First-principles data

We ran first-order quasi-harmonic phonons in HSE06 (with r2SCAN's k-mesh correction) on indium tellurate (In2TeO6) (No. 150) and found that its HSE06 bulk modulus (Reuss average) at room temperature is 160.1 GPa, its linear expansion coefficient α averaged over 300–1000 K with the HSE06 hybrid functional is 6.2 ppm/°C, its average linear thermal expansion coefficient at room temperature (HSE06) is 4.9 ppm/°C, its mode-averaged Gruneisen parameter ⟨γ⟩ from HSE06 at room temperature is 0.97, its HSE06 isobaric heat capacity at room temperature is 167.4 J/(mol K) and its thermal pressure coefficient γ_V at room temperature calculated with HSE06 is 2.40 MPa/K.

We ran first-order quasi-harmonic phonons in HSE06 (with r2SCAN's k-mesh correction) on BeZn₃Si₂O₈ (No. 146) and found that its HSE06 bulk modulus (Reuss average) at room temperature is 140.0 GPa, its linear expansion coefficient α averaged over 300–1000 K with the HSE06 hybrid functional is 4.0 ppm/°C, its average linear thermal expansion coefficient at room temperature (HSE06) is 2.3 ppm/°C, its mode-averaged Gruneisen parameter ⟨γ⟩ from HSE06 at room temperature is 0.39, its HSE06 isobaric heat capacity at room temperature is 234 J/(mol K) and its thermal pressure coefficient γ_V at room temperature calculated with HSE06 is 0.95 MPa/K.

We ran first-order quasi-harmonic phonons in HSE06 (with r2SCAN's k-mesh correction) on ytterbium(II) bromide (YbBr2) (No. 60) and found that its HSE06 bulk modulus (Reuss average) at room temperature is 22.5 GPa, its linear expansion coefficient α averaged over 300–1000 K with the HSE06 hybrid functional is 16.1 ppm/°C, its average linear thermal expansion coefficient at room temperature (HSE06) is 15.8 ppm/°C, its mode-averaged Gruneisen parameter ⟨γ⟩ from HSE06 at room temperature is 0.94, its HSE06 isobaric heat capacity at room temperature is 74.7 J/(mol K) and its thermal pressure coefficient γ_V at room temperature calculated with HSE06 is 1.12 MPa/K.

We ran first-order quasi-harmonic phonons in HSE06 (with r2SCAN's k-mesh correction) on Al₂Zn₃Te₆ (No. 146) and found that its HSE06 bulk modulus (Reuss average) at room temperature is 32.2 GPa, its average linear thermal expansion coefficient at room temperature (HSE06) is 9.9 ppm/°C, its mode-averaged Gruneisen parameter ⟨γ⟩ from HSE06 at room temperature is 0.76, its HSE06 isobaric heat capacity at room temperature is 262 J/(mol K), its thermal pressure coefficient γ_V at room temperature calculated with HSE06 is 0.98 MPa/K and its HSE06 volume at room temperature including vibrational effects is 30.95 A^3/atom.